Simulation summary

tetragonal TaSc₂Ru₃ intermetallic [P4/mmm, No. 123]
functional: DFT-r2SCAN
cell volume V: 96.73 Å³
number of formula units Z: 1

monoclinic LaBiO₂ (lanthanum bismuth oxide) [P2₁/m, No. 11]
functional: r2SCAN+rVV10
unit cell volume (Z = 2): 166.8 Å³
volume per atom: 20.85 Å³

tetragonal Al₂Rh intermetallic [P4/mmm, No. 123]
functional: DFT-PBEsol
unit cell volume (Z = 1): 49.72 Å³

monoclinic Mg₂Rh₂Ge (magnesium rhodium germanide) [C2/m, No. 12]
functional: DFT-PBEsol
volume of the unit cell (Z = 2): 166.6 Å³